Computed values

orthorhombic CuInTeS (I212121, No. 24) | HSE06+D3 | volume of the unit cell (Z = 4): 393.1 Å³ | volume per atom: 24.57 Å³
monoclinic NbMoW5 (Cm, No. 8) | MACE-MPA-0 (machine-learned potential) | volume of the conventional unit cell: 227.8 Å³ | number of atoms in the cell: 14
hexagonal ZrAuIn (P-6m2, No. 187) | r2SCAN+SOC | volume of the conventional unit cell: 60.77 Å³ | number of formula units Z: 1 | volume per atom: 20.26 Å³
cubic zirconium nitride | PW91 | conventional cell volume (8 atoms): 96.26 Å³ | volume per atom: 12.03 Å³
Ca4Cu4TeSSe4 (P-1) | r2SCAN | cell volume V (14 atoms): 315.0 Å³ | volume per atom: 22.50 Å³
B2 NiAl (Pm-3m) | PBEsol | unit cell volume (2 atoms): 23.47 Å³ | volume per atom: 11.74 Å³
hexagonal Zr3MnAl3Si2 (P-62m, No. 189) | BLYP | volume of the unit cell: 156.9 Å³ | number of atoms in the cell: 9
orthorhombic SrAlSbTe4 (Pnma, No. 62) | r2SCAN | unit-cell volume: 1057 Å³ | number of formula units Z: 4 | volume per atom: 37.76 Å³
trigonal GaScO3 (P3m1, No. 156) | PBE+D3(BJ) | cell volume (5 atoms): 59.29 Å³
rhombohedral Sc2BiAlO6 (R3, No. 146) | PBEsol | unit cell volume (hexagonal axes, Z = 3): 344.2 Å³
monoclinic Zn2Al2S5 (P21, No. 4) | r2SCAN | conventional cell volume: 374.2 Å³ | number of atoms in the cell: 18
MgCoPdO3 (P2/m) | r2SCAN+U | unit cell volume: 717.8 Å³ | number of atoms in the cell: 72
cubic V3Fe (Fm-3m, No. 225) | r2SCAN | unit cell volume (Z = 4): 201.3 Å³
trigonal Ti8AlVC3N3 (P3m1, No. 156) | PET-OMAD-S (machine-learned potential) | cell volume V (Z = 1): 180.6 Å³ | volume per atom: 11.29 Å³
orthorhombic SnBi2Se4 (F222, No. 22) | PBEsol | unit cell volume (Z = 4): 796.9 Å³
hexagonal close-packed nickel | PBEsol | unit cell volume: 21.05 Å³ | number of atoms in the cell: 2
hexagonal LiBaP (P63/mmc, No. 194) | HSE06 | unit-cell volume: 152.1 Å³ | number of formula units Z: 2 | volume per atom: 25.35 Å³
monoclinic CsK2Rb2F5 (C2/m, No. 12) | PBEsol | cell volume: 431.2 Å³ | number of atoms in the cell: 20
triclinic C6H4ClP3 (P-1, No. 2) | r2SCAN+D3(BJ) | unit cell volume: 399.8 Å³ | number of formula units Z: 2
AlNbO4 (I41md) | r2SCAN+D3(BJ) | volume of the conventional unit cell (Z = 4): 245.8 Å³ | volume per atom: 10.24 Å³
tetragonal CaTm4OsTe4 (I4/m, No. 87) | r2SCAN+rVV10 | unit cell volume: 567.4 Å³ | number of atoms in the cell: 20
Lu3RuGa2Zn3 (P-62m) | PBEsol | volume of the unit cell: 163.2 Å³ | number of atoms in the cell: 9
BaBi3Te3IF4 (P3m1) | r2SCAN+rVV10 | unit cell volume (Z = 1): 307.4 Å³
rock-salt indium antimonide | r2SCAN+rVV10 | volume of the unit cell: 222.6 Å³ | number of formula units Z: 4
YBr (P-3m1) | vdW-DF-cx | volume of the conventional unit cell (Z = 2): 118.1 Å³ | volume per atom: 29.54 Å³
tetragonal carbon dioxide (P43212, No. 96) | PBE | unit cell volume (12 atoms): 93.98 Å³
hexagonal Sc4ZnSnN2 (P-6m2, No. 187) | r2SCAN | conventional cell volume (Z = 1): 130.8 Å³
orthorhombic ZrZnBi2 (Pnma, No. 62) | r2SCAN+rVV10 | unit cell volume (32 atoms): 768.6 Å³ | volume per atom: 24.02 Å³
monoclinic Mg2Si5N8 (Cc, No. 9) | r2SCAN | unit cell volume: 673.2 Å³ | number of formula units Z: 4
monoclinic Sc4BiSbS2 (C2/c, No. 15) | PBEsol | cell volume V (Z = 4): 682.8 Å³
cubic V6GeSi (Pm-3, No. 200) | r2SCAN | unit-cell volume: 104.2 Å³ | number of formula units Z: 1 | volume per atom: 13.02 Å³
Y3Hg2In (P4/mmm) | r2SCAN+SOC | unit cell volume: 153.8 Å³ | number of atoms in the cell: 6